Calculated properties

r2SCAN predicts that monoclinic GaRhLa4 (C2/c, No. 15) has an E above hull of 47 meV per atom, a cohesive energy of the solid of 4.52 eV atom⁻¹, a DOS at the Fermi level of 0.78 per eV per atom, an unrenormalised electronic heat capacity coefficient of 10.98 mJ/(mol K²) and a density ρ of 6.81 g/cm^3.
r2SCAN+U predicts that Al3CrO6 (Pc) has a heat capacity Cv at 50 K of 4 J/(mol K), a heat capacity Cv at 100 K of 30 J/(mol K), a heat capacity Cv at 200 K of 108 J/(mol K), a heat capacity Cv at 298 K of 162 J/(mol K), a heat capacity Cv at 600 K of 221 J/(mol K) and a heat capacity Cv at 1000 K of 239 J/(mol K).
PBEsol+DMFT predicts that Ta5Fe (C2/m) has an electronic specific heat coefficient of 12.558 mJ/(mol K²).
r2SCAN predicts that tetragonal Ag4RuSc5 (P4/mmm, No. 123) has an E above hull of 10 meV per atom, a cohesive energy of the solid of 4.15 eV atom⁻¹, a DOS at the Fermi level of 0.63 per eV per atom, an unrenormalised electronic heat capacity coefficient of 14.9 mJ/(mol K²) and a density ρ of 6.57 g/cm^3.
a learned potential, harmonic, on a structure that the potential relaxed and DFT didn't predicts that tetragonal Ti3Ba3O8 (P4/mmm, No. 123) has an upper-to-lower edge frequency ratio of the lowest phonon band gap (machine-learning potential, 1 if no gap) of 1, a zero-point vibrational energy (ZPVE) from a machine-learning interatomic potential of 56.0 meV per atom and a vibrational entropy at 298 K by a learned potential of 304 J/(mol K).
r2SCAN predicts that tetragonal NiCo2Nb (P4/mmm, No. 123) has an E above hull of 38 meV per atom, a cohesive energy of the solid of 5.23 eV atom⁻¹, a DOS at the Fermi level of 0.30 per eV per atom, an unrenormalised electronic heat capacity coefficient of 2.80 mJ/(mol K²) and a density ρ of 9.42 g/cm^3.
r2SCAN gives HfRuTe (F-43m) a heat capacity Cv at 50 K of 21.3 J/(mol K), a heat capacity Cv at 100 K of 49.8 J/(mol K), a heat capacity Cv at 200 K of 66.9 J/(mol K), a heat capacity Cv at 298 K of 71.1 J/(mol K), a heat capacity Cv at 600 K of 73.8 J/(mol K) and a heat capacity Cv at 1000 K of 74.4 J/(mol K).
r2SCAN gives tetragonal SnInPd2Ba (P4/nmm, No. 129) an E above hull of 31 meV per atom, a cohesive energy of the solid of 3.88 eV atom⁻¹, a DOS at the Fermi level of 0.44 per eV per atom, an unrenormalised electronic heat capacity coefficient of 5.25 mJ/(mol K²), a density ρ of 7.86 g/cm^3 and a formation enthalpy with spin-orbit coupling of -0.697 eV atom⁻¹.
r2SCAN gives Sr3ScZn4 (P4/mmm) an E above hull of 100 meV per atom, a cohesive energy of the solid of 2.10 eV atom⁻¹, a DOS at the Fermi level of 0.63 per eV per atom, an unrenormalised electronic heat capacity coefficient of 11.92 mJ/(mol K²) and a density ρ of 4.56 g/cm^3.
PBEsol+DMFT gives a slab cut parallel to the (010) plane of InTi4 (~8 Å slab cut parallel to {001} of the tetragonal parent structure, with Tl occupying the outermost In sites) an electronic specific heat coefficient of 35.815 mJ/(mol K²).
r2SCAN predicts that tetragonal Ni2Cr (I4/mmm, No. 139) has an E above hull of 10 meV per atom, a cohesive energy of the solid of 4.25 eV atom⁻¹, a DOS at the Fermi level of 0.74 per eV per atom, an unrenormalised electronic heat capacity coefficient of 5.25 mJ/(mol K²) and a density ρ of 8.39 g/cm^3.
r2SCAN+rVV10 predicts that a-Si–Y–O–N (27 at.% Si, 10.5 at.% Y, 48.1 at.% O and 14.4 at.% N) (remark: a learned potential made the glass) has a vibrational entropy at 300 K of 1.79 k_B per atom and a zero-point energy of 94.8 meV per atom.
r2SCAN, quasi-harmonic to first order, at constant pressure, with the electrons' part, if any gives D019 Co3W (P63/mmc, No. 194) a Cp(300 K) from r2SCAN of 94.4 J/(mol K).
PBEsol+DMFT predicts that 1T-vanadium ditelluride (VTe2) has an electronic specific heat coefficient of 17.868 mJ/(mol K²).
r2SCAN+U gives trigonal Fe2CuBa3O9 (P-3m1, No. 164) an E above hull of 100 meV per atom, a DOS at the Fermi level of 0.38 per eV per atom, an unrenormalised electronic heat capacity coefficient of 13.3 mJ/(mol K²) and a density ρ of 6.54 g/cm^3.
r2SCAN gives monoclinic Ca5Ba (Cm, No. 8) an E above hull of 7 meV per atom, a cohesive energy of the solid of 2.07 eV atom⁻¹, a DOS at the Fermi level of 0.49 per eV per atom, an unrenormalised electronic heat capacity coefficient of 6.90 mJ/(mol K²) and a density ρ of 2.00 g/cm^3.